We ran r²SCAN on monoclinic CaScFe2Si2C (Cm, No. 8) and found that its ΔE_hull is 61 meV atom⁻¹, its cohesive energy is 5.06 eV atom⁻¹, its density of states at the Fermi energy is 0.34 per eV per atom, its unrenormalized Sommerfeld coefficient γ_0 is 5.67 mJ/(mol K²) and its density ρ is 4.24 g/cm³.

When monoclinic nickel selenide (NiSe4) (P21/c, No. 14) is calculated with r2SCAN+rVV10, the ΔE_hull is 77 meV atom⁻¹, the cohesive energy is 3.27 eV atom⁻¹, the density of states at the Fermi energy is 0.50 per eV per atom, the unrenormalized Sommerfeld coefficient γ_0 is 5.90 mJ/(mol K²) and the density ρ is 5.82 g/cm³.

When triclinic Cu3OF5 (P-1, No. 2) is calculated with r²SCAN, the ΔE_hull is 79 meV atom⁻¹, the cohesive energy is 3.64 eV atom⁻¹, the density of states at the Fermi energy is 0.15 per eV per atom, the unrenormalized Sommerfeld coefficient γ_0 is 3.15 mJ/(mol K²) and the density ρ is 5.08 g/cm³.

We ran r²SCAN on Pd9AlSn2 (P4/mmm) and found that its ΔE_hull is 23 meV atom⁻¹, its cohesive energy is 4.45 eV atom⁻¹, its density of states at the Fermi energy is 0.61 per eV per atom, its unrenormalized Sommerfeld coefficient γ_0 is 17.3 mJ/(mol K²), its density ρ is 10.89 g/cm³ and its formation energy with SOC is -0.523 eV atom⁻¹.

We ran r²SCAN on YMgInGa (Pmmm) and found that its ΔE_hull is 58 meV atom⁻¹, its cohesive energy is 3.26 eV atom⁻¹, its density of states at the Fermi energy is 0.29 per eV per atom, its unrenormalized Sommerfeld coefficient γ_0 is 2.72 mJ/(mol K²) and its density ρ is 5.59 g/cm³.

When tetragonal Sc-Ni-Ag compound Sc4NiAg3 (P4/mmm, No. 123) is calculated with r²SCAN, the ΔE_hull is 11 meV atom⁻¹, the cohesive energy is 3.98 eV atom⁻¹, the density of states at the Fermi energy is 0.72 per eV per atom, the unrenormalized Sommerfeld coefficient γ_0 is 13.52 mJ/(mol K²) and the density ρ is 6.21 g/cm³.

We ran r²SCAN on tetragonal Pd-Au-Al compound Pd2Au2Al (I4/mmm, No. 139) and found that its ΔE_hull is 0.0 meV atom⁻¹, its cohesive energy is 4.24 eV atom⁻¹, its density of states at the Fermi energy is 0.29 per eV per atom, its unrenormalized Sommerfeld coefficient γ_0 is 3.40 mJ/(mol K²), its density ρ is 13.48 g/cm³ and its formation energy with SOC is -0.506 eV atom⁻¹.

When YPd5Sn2 (Immm) is calculated with r²SCAN, the ΔE_hull is 54 meV atom⁻¹, the cohesive energy is 4.55 eV atom⁻¹, the density of states at the Fermi energy is 0.40 per eV per atom, the unrenormalized Sommerfeld coefficient γ_0 is 7.60 mJ/(mol K²), the density ρ is 9.42 g/cm³ and the formation energy with SOC is -0.656 eV atom⁻¹.

When tetragonal La-Fe-Ga compound LaFe4Ga8 (I4/mmm, No. 139) is calculated with r²SCAN, the ΔE_hull is 52 meV atom⁻¹, the cohesive energy is 3.72 eV atom⁻¹, the density of states at the Fermi energy is 0.39 per eV per atom, the unrenormalized Sommerfeld coefficient γ_0 is 11.8 mJ/(mol K²) and the density ρ is 7.63 g/cm³.

When monoclinic tin niobium selenide (SnNb5Se8) (C2/m, No. 12) is calculated with r²SCAN, the ΔE_hull is 115 meV atom⁻¹, the cohesive energy is 4.83 eV atom⁻¹, the density of states at the Fermi energy is 0.37 per eV per atom, the unrenormalized Sommerfeld coefficient γ_0 is 12.2 mJ/(mol K²), the density ρ is 6.87 g/cm³ and the formation energy with SOC is -0.852 eV atom⁻¹.

We ran r²SCAN on tetragonal La3Pt2Si2N3 (I4/mmm, No. 139) and found that its ΔE_hull is 42 meV atom⁻¹, its cohesive energy is 6.08 eV atom⁻¹, its density of states at the Fermi energy is 0.37 per eV per atom, its unrenormalized Sommerfeld coefficient γ_0 is 8.7 mJ/(mol K²), its density ρ is 8.74 g/cm³ and its formation energy with SOC is -1.388 eV atom⁻¹.

When tetragonal Th-Mg-Sn compound ThMgSn (I4/mmm, No. 139) is calculated with r²SCAN, the ΔE_hull is 0.0 meV atom⁻¹, the cohesive energy is 4.17 eV atom⁻¹, the density of states at the Fermi energy is 0.37 per eV per atom, the unrenormalized Sommerfeld coefficient γ_0 is 2.64 mJ/(mol K²), the density ρ is 7.63 g/cm³ and the formation energy with SOC is -0.536 eV atom⁻¹.